When Ga15TiSn7IrO40 [P1] is calculated with r2SCANh, the total magnetic moment is 0.00 μB/formula unit.
When La2CuCrO6 [P-1] is calculated with r2SCAN+U, the magnetic moment per formula unit is 0.00 μB.